DFT results

- C14H16N2O2S in P-1, No. 2: r²SCAN+rVV10 distance to the next valence band 0.07 eV
- ordered Ba0.25Ca0.75Te in Cmmm, No. 65: SevenNet-l3i5+D3(BJ) (machine-learned potential) lowest optical phonon at the zone centre (negative if imaginary) 41.46 cm⁻¹
- In2GaPAs2 in P3m1, No. 156, neutral antisite gallium on the indium sublattice (Ga_In) (site 1 of 4), 48-atom cell: DFT (PBEsol) calculated gap between filled and empty levels 0.000 eV
- HfZrN2O in I4mm, No. 107: MACE-MPA-0 (machine-learned potential) formation energy -2.21 eV/atom
- Cs2NiSe16 (cesium nickel selenide) in P4_2/nbc, No. 133: r²SCAN+rVV10 lattice thermal conductivity in its best direction at 300 K by the Boltzmann equation in r2SCAN 0.29 W/(m K)
- purple plague (AuAl2), (110) facet, AuAl2 termination above AuAl2: r2SCAN meta-GGA tensile surface stress averaged over directions 0.7 N/m
- Na2Mn(CO3)(PO4) in P2_1/m, No. 11: r²SCAN+U mean Bader basin volume (Na) 8.5 Å³, mean Bader basin volume (Mn) 8.4 Å³, mean Bader basin volume (C) 3.4 Å³, mean Bader basin volume (P) 2.8 Å³, mean Bader basin volume (O) 16.2 Å³
- Ca3Cu3(AsO4)4 in C2, No. 5: r²SCAN+U electrons per atom (filled shells, Cu 3d) 9.2, band centre from the valence band top (filled shells, Cu 3d) -3.23 eV, electrons per atom (filled shells, As 4s) 0.5, band centre from the valence band top (filled shells, As 4s) -8.42 eV, electrons per atom (filled shells, As 4p) 1.2, band centre from the valence band top (filled shells, As 4p) -4.60 eV